Compound & Symmetry & Theory & L* (CIELAB colour) & CIELAB red-green coordinate a* & CIELAB yellow-blue coordinate b* & Chroma in the CIE L*a*b* colour space \\
\hline
orthorhombic Ti2NiCu3 & Fddd & r2SCAN meta-GGA & 78 & -1 & -2 & 3 \\